Formula  Space group  Method  Result
Sr3Ge2Si2  Immm, No. 71  r²SCAN  energy above the hull (EAH) 37 meV per atom; E_coh 3.77 eV atom⁻¹; DOS at E_F 0.50 per eV per atom; γ_bare 8.33 mJ/(mol K²); mass density 4.21 g cm⁻³
MgNiGe3  Cmmm, No. 65  r²SCAN  energy above the hull (EAH) 126 meV per atom; E_coh 3.69 eV atom⁻¹; DOS at E_F 0.26 per eV per atom; γ_bare 3.05 mJ/(mol K²); mass density 5.80 g cm⁻³
La2Pt4Sb3As  P-4m2, No. 115  r²SCAN  energy above the hull (EAH) 54 meV per atom; E_coh 5.10 eV atom⁻¹; DOS at E_F 0.30 per eV per atom; γ_bare 7.1 mJ/(mol K²); mass density 11.18 g cm⁻³; spin-orbit-corrected formation energy per atom -0.961 eV atom⁻¹
Ca3Mg4  I4/mmm, No. 139  r²SCAN  energy above the hull (EAH) 67 meV per atom; E_coh 1.92 eV atom⁻¹; DOS at E_F 0.53 per eV per atom; γ_bare 8.75 mJ/(mol K²); mass density 1.71 g cm⁻³
Tb2Co3Si5  C2/c, No. 15  r²SCAN  energy above the hull (EAH) 0.0 meV per atom; DOS at E_F 0.32 per eV per atom; γ_bare 7.6 mJ/(mol K²); mass density 7.19 g cm⁻³; total magnetization excluding 4f moments 0.00 μB per formula unit
SrYSe2  R-3m, No. 166  r²SCAN+rVV10  energy above the hull (EAH) 24 meV per atom; E_coh 5.11 eV atom⁻¹; DOS at E_F 0.38 per eV per atom; γ_bare 3.56 mJ/(mol K²); mass density 5.26 g cm⁻³
TaNb6Rh  Amm2, No. 38  r²SCAN  energy above the hull (EAH) 0.0 meV per atom; E_coh 6.68 eV atom⁻¹; DOS at E_F 0.68 per eV per atom; γ_bare 12.80 mJ/(mol K²); mass density 10.05 g cm⁻³; spin-orbit-corrected formation energy per atom -0.183 eV atom⁻¹
NiRh2Cu6  P-1, No. 2  r²SCAN  energy above the hull (EAH) 36 meV per atom; E_coh 4.29 eV atom⁻¹; DOS at E_F 0.57 per eV per atom; γ_bare 12.06 mJ/(mol K²); mass density 9.97 g cm⁻³
Rh2InTe  P21/c, No. 14  r²SCAN  energy above the hull (EAH) 43 meV per atom; E_coh 4.30 eV atom⁻¹; DOS at E_F 0.30 per eV per atom; γ_bare 2.80 mJ/(mol K²); mass density 9.85 g cm⁻³; spin-orbit-corrected formation energy per atom -0.404 eV atom⁻¹
D03 YMg3  Fm-3m  r²SCAN  energy above the hull (EAH) 0.0 meV per atom; E_coh 2.41 eV atom⁻¹; DOS at E_F 0.45 per eV per atom; γ_bare 4.20 mJ/(mol K²); mass density 2.75 g cm⁻³
BaPtSi  P213, No. 198  r²SCAN  energy above the hull (EAH) 0.0 meV per atom; E_coh 5.21 eV atom⁻¹; DOS at E_F 0.21 per eV per atom; γ_bare 1.44 mJ/(mol K²); mass density 8.04 g cm⁻³; spin-orbit-corrected formation energy per atom -1.061 eV atom⁻¹
LaCoRh2Ga4  R-3m, No. 166  r²SCAN  energy above the hull (EAH) 75 meV per atom; E_coh 4.48 eV atom⁻¹; DOS at E_F 0.43 per eV per atom; γ_bare 8.08 mJ/(mol K²); mass density 8.38 g cm⁻³